Simulation summary

## hexagonal NiSe (P63/mmc), (0001) surface, ending in half a plane of Se over Ni, from the bulk band edges
DFT (r2SCAN) results
conduction band minimum below the vacuum level: 5.27 eV

## Ti2Se9 (P-1), (01-1) surface, ending in 3 Se over Se, from the bulk band edges
r²SCAN+rVV10 results
conduction band minimum below the vacuum level: 4.73 eV

## Mg₆Sn₂Ge(001) slab (Immm), terminated by half a layer of Mg₂Ge over Mg₂Sn, from the bulk band edges
hybrid DFT (HSE06) results
conduction band minimum below the vacuum level: 3.26 eV

## In2AlPSb2 (I-4m2), (100) surface, 6.6 Å film
DFT (r2SCAN) results
conduction band minimum below the vacuum level: 4.57 eV

## CdSiN₂(110) slab (Pna2₁), terminated by CdN over Cd, from the bulk band edges
hybrid DFT (HSE06) results
conduction band minimum below the vacuum level: 2.58 eV

## Cu₂WO₅(401̄) slab (C2/m), terminated by O (out of 5 O) over CuW₀.₅ (out of Cu₄W₂), 1.5 O (out of 5 O), 3.5 O (out of 5 O), Cu₃W₁.₅ (out of Cu₄W₂), 4 O (out of 5 O) and 5 O, from the bulk band edges
DFT (r2SCAN) results
conduction band minimum below the vacuum level: 5.36 eV

## Mg₃N₂(101̄0) slab (P6₃/mmc), 6.0 Å film
DFT (LDA) results
conduction band minimum below the vacuum level: 3.11 eV

## BaCaFeF₇(010) slab (P2/c), terminated by half a layer of F over 2 F, from the bulk band edges
r²SCAN+U results
conduction band minimum below the vacuum level: 4.75 eV

## Cr₂(SO₄)₃(101̄4) slab (R3̄), terminated by O over CrO₂, from the bulk band edges
r²SCAN+U results
conduction band minimum below the vacuum level: 4.28 eV

## InI₂, slab model of the (001) surface, about 11 Å thick, with Br for the outermost I
DFT (PBEsol) results
conduction band minimum below the vacuum level: 4.25 eV

## MgHg₂Cd₂Te₅(001) slab (I4̄m2), terminated by half a layer of Hg over Te and Cd, from the bulk band edges
hybrid DFT (HSE06) results
conduction band minimum below the vacuum level: 4.32 eV

## GaNbO₄(010) slab (Pnc2), 9.3 Å film
DFT (PBEsol) results
conduction band minimum below the vacuum level: 5.61 eV